DFT results

Task: estimate the r2SCAN result for CeRh3 (space group Pm-3m).
Answer: mean Bader charge (Ce) 1.37 e and mean Bader charge (Rh) -0.46 e

Q: What does r2SCAN give for Cr3NSn (space group P-4m2)?
A: The mean Bader charge (Cr) is 0.84 e, the mean Bader charge (Sn) is -0.80 e and the mean Bader charge (N) is -1.72 e.

Task: estimate the r2SCAN result for HfN5Ti5 (space group C2/m).
Answer: mean Bader charge (Hf) 2.18 e, mean Bader charge (Ti) 1.48 e and mean Bader charge (N) -1.92 e

Q: What does r2SCAN give for MgMn4GaC2 (space group P-6m2)?
A: The mean Bader charge (Mg) is 1.40 e, the mean Bader charge (Mn) is 0.44 e, the mean Bader charge (Ga) is -0.33 e and the mean Bader charge (C) is -1.41 e.

Q: What does r2SCAN give for La3PtZn3 (space group Imm2)?
A: The mean Bader charge (La) is 1.26 e, the mean Bader charge (Pt) is -1.55 e and the mean Bader charge (Zn) is -0.74 e.

Task: estimate the r2SCAN result for Cu15Ni (space group P-6m2).
Answer: mean Bader charge (Ni) -0.09 e and mean Bader charge (Cu) 0.01 e

Q: What does r2SCAN+rVV10 give for BiGaIn2 (space group P4/mmm)?
A: The mean Bader charge (In) is 0.11 e, the mean Bader charge (Ga) is -0.01 e and the mean Bader charge (Bi) is -0.20 e.

Q: What does r2SCAN give for Ge3PtSr (space group I4mm)?
A: The mean Bader charge (Sr) is 1.42 e, the mean Bader charge (Pt) is -1.20 e and the mean Bader charge (Ge) is -0.07 e.

Q: What does r2SCAN give for GaLa4Si3 (space group Pmm2)?
A: The mean Bader charge (La) is 1.22 e, the mean Bader charge (Ga) is -1.04 e and the mean Bader charge (Si) is -1.28 e.

Q: What does r2SCAN give for Li2O14P4Sn3 (space group P-1)?
A: The mean Bader charge (Li) is 0.91 e, the mean Bader charge (Sn) is 1.55 e, the mean Bader charge (P) is 3.86 e and the mean Bader charge (O) is -1.57 e.

Task: estimate the r2SCAN+rVV10 result for CsSe3Ti (space group P-1).
Answer: mean Bader charge (Cs) 0.80 e, mean Bader charge (Ti) 1.70 e and mean Bader charge (Se) -0.83 e

Task: estimate the r2SCAN result for FeHf3Zn2 (space group Cmmm).
Answer: mean Bader charge (Hf) 1.19 e, mean Bader charge (Fe) -1.37 e and mean Bader charge (Zn) -1.10 e

Q: What does r2SCAN+rVV10 give for I7In3S (space group P3m1)?
A: The mean Bader charge (In) is 1.26 e, the mean Bader charge (S) is -0.87 e and the mean Bader charge (I) is -0.42 e.

Task: estimate the r2SCAN result for Au3BiLa (space group Cmcm).
Answer: mean Bader charge (La) 1.73 e, mean Bader charge (Au) -0.74 e and mean Bader charge (Bi) 0.49 e

Q: What does r2SCAN+rVV10 give for RbLi2As (space group Pmmn)?
A: The mean Bader charge (Rb) is 0.70 e, the mean Bader charge (Li) is 0.85 e and the mean Bader charge (As) is -2.40 e.

Q: What does r2SCAN+rVV10 give for H4O12S3Sr (space group P-1)?
A: The mean Bader charge (Sr) is 1.74 e, the mean Bader charge (H) is 0.68 e, the mean Bader charge (S) is 4.07 e and the mean Bader charge (O) is -1.39 e.

Q: What does r2SCAN+rVV10 give for C9H6CrO3 (space group P21/m)?
A: The mean Bader charge (Cr) is 1.18 e, the mean Bader charge (H) is 0.11 e, the mean Bader charge (C) is 0.21 e and the mean Bader charge (O) is -1.23 e.

Q: What does r2SCAN+rVV10 give for Y2MgSe4 (space group Pnma)?
A: The mean Bader charge (Y) is 2.00 e, the mean Bader charge (Mg) is 1.65 e and the mean Bader charge (Se) is -1.41 e.

Q: What does r2SCAN give for IrSi2Y6 (space group P-62m)?
A: The mean Bader charge (Y) is 1.40 e, the mean Bader charge (Ir) is -3.51 e and the mean Bader charge (Si) is -2.44 e.

Task: estimate the r2SCAN result for SiY2Zn3 (space group Pmc21).
Answer: mean Bader charge (Y) 1.63 e, mean Bader charge (Zn) -0.65 e and mean Bader charge (Si) -1.31 e

Q: What does r2SCAN+U give for CuO8P2Ra2 (space group C2/m)?
A: The mean Bader charge (Ra) is 1.72 e, the mean Bader charge (Cu) is 1.26 e, the mean Bader charge (P) is 3.85 e and the mean Bader charge (O) is -1.55 e.

Task: estimate the r2SCAN result for O2Sn (space group Pnma).
Answer: mean Bader charge (Sn) 2.57 e and mean Bader charge (O) -1.29 e

Task: estimate the r2SCAN result for CuIn12La4 (space group Im-3m).
Answer: mean Bader charge (La) 1.27 e, mean Bader charge (Cu) -0.33 e and mean Bader charge (In) -0.40 e

Task: estimate the r2SCAN+U result for Cs2F5OTlV (space group I4mm).
Answer: mean Bader charge (Cs) 0.92 e, mean Bader charge (Tl) 0.87 e, mean Bader charge (V) 2.27 e, mean Bader charge (O) -1.00 e and mean Bader charge (F) -0.80 e